tungsten ditelluride (WTe2) (space group R3m)
functional: r2SCAN+rVV10
geometric thickness of one layer (without vdW radii): 3.59 Å
strain ε of the layer when freed from the bulk: 0.0 %
interlayer d-spacing of the bulk: 7.15 Å
shortest interlayer contact: 4.10 Å

(100)-oriented Hf3RhCo2 surface (space group Cmmm), 6.7-Å-thick slab
functional: PBEsol
γ_surf: 1.81 J m⁻²

Y5Bi4S (space group R-3m), spin-orbit: if heavy
functional: the Boltzmann equation for a metal (on r2SCAN's electron-phonon coupling, with PBEsol's spin-orbit correction)
phonon-limited electrical resistivity at 300 K (r2SCAN, including any spin-orbit correction): 79.30 μΩ-cm
minimum over directions of the phonon-limited resistivity ρ at 300 K (r2SCAN, with SOC correction if any): 64.34 μΩ-cm
r2SCAN electrical resistivity anisotropy ratio (max/min, including any SOC correction): 2.30
r2SCAN electron mean free path at 300 K, including any spin-orbit correction: 6.6 nm
electron transport relaxation time τtr at 300 K (Drude model, r2SCAN, incl. any SOC correction): 10.5 fs
r2SCAN resistivity of a square wire of width 8 nm at 300 K, including any spin-orbit correction: 98.1 μΩ-cm

Sn3TeSe8, P incorporated on the Se sublattice (next to 3 Sn) in a sheet, substituted fraction x = 1/24
functional: r2SCAN
work function φ: 5.87 eV

amorphous AlN, interstitial N
functional: HSE06
remark: this method missed its lab check in oxides; a learned potential made the glass; often inside a band
1σ site-to-site variation in the vertical trap level above EV, charge state change -2 to -3: 0.41 eV

ordered PbZr0.8Ti0.2O3 (space group P1)
functional: r2SCAN
ΔE(VB1–VB2): 0.07 eV

YIn(PO4)2 (space group I-4m2), electron carriers
functional: r2SCAN + SOC
maximum PF/τ at 300 K: 3.0 ×10¹⁰ W/(m K² s)
maximum PF/τ at 600 K: 8.3 ×10¹⁰ W/(m K² s)
maximum PF/τ at 900 K: 15 ×10¹⁰ W/(m K² s)

MnRh4ZnGa2 (space group P4/mmm)
functional: r2SCAN
remark: metallic, and in good metals electrons carry most of the heat
B/G ratio: 2.23
longitudinal sound velocity vL: 5.61 km/s
vt: 2.97 km/s
Debye velocity: 3.32 km/s
characteristic Debye temperature Θ: 416 K
minimum lattice thermal conductivity: 1.1 W/mK

EuBiSb (space group Cmcm)
functional: r2SCAN+rVV10
resistivity × MFP, worst axis: 106 ×10⁻¹⁶ Ω m²

MnFe6 (space group C2/m)
functional: r2SCAN
remark: not the ground state; doubtful: it relaxed to a cell whose proportions differ from the given one's by over 8%
atomic volume: 12.4 Å^3/atom

Cs3KRb2Au3I3 (space group Cm)
functional: r2SCAN+D3(BJ)
lowest zone-center optical phonon frequency (negative if imaginary): 27.87 cm⁻¹
mean clamped-ion dielectric constant: 3.175
mean long-wavelength refractive index: 1.782

hexagonal MoTe2(0001) with a cubic Tl2PtCl6(111) overlayer
functional: r2SCAN+rVV10
ideal work of separation: 0.320 J m⁻²
shortest nearest-neighbour distance across the interface: 3.73 Å
dipole potential step across the interface: 0.500 eV